First-principles data

compound; symmetry; system; method; result
Sr4SnSe5; R-3m; -; PBEsol0; lowest optical phonon at the zone centre (negative if imaginary) 33.58 cm⁻¹
Ga5N3PAs; Imm2; -; GGA-PBEsol; lowest optical phonon at the zone centre (negative if imaginary) 59.95 cm⁻¹
Ca3Ag; P-6m2; -; BEEF-vdW; lowest optical phonon at the zone centre (negative if imaginary) 57.49 cm⁻¹
Li2ZrCl6; R-3; -; SevenNet-l3i5+D3(BJ) (machine-learned potential); lowest optical phonon at the zone centre (negative if imaginary) 80.29 cm⁻¹
half-Heusler TiRhBi; -; -; GGA-PBEsol; "lowest optical phonon at the zone centre (negative if imaginary) 180.3 cm⁻¹; mean electronic relative permittivity 21.80; mean lattice thermal conductivity at 300 K 13.37 W/(m K); mean lattice thermal conductivity at 300 K with a single isotope of each element 13.50 W/(m K); long-wavelength refractive index (mean over directions) 4.669; birefringence (extraordinary less ordinary index) 0.000"
CaAgP; P6_3/mmc; -; GGA-PBEsol; "lowest optical phonon at the zone centre (negative if imaginary) 23.82 cm⁻¹; mean lattice thermal conductivity at 300 K 2.373 W/(m K); lattice thermal conductivity across the c axis at 300 K 2.551 W/(m K); lattice thermal conductivity along the c axis at 300 K 2.016 W/(m K); mean lattice thermal conductivity at 300 K with a single isotope of each element 2.384 W/(m K)"
BiInSe3; Pnma; -; GGA-PBEsol; lowest optical phonon at the zone centre (negative if imaginary) 14.52 cm⁻¹
LiFeHf2O6; R3; at the lattice parameters of LiFeTi2O6; Hartree-Fock; lowest optical phonon at the zone centre (negative if imaginary) 153.9 cm⁻¹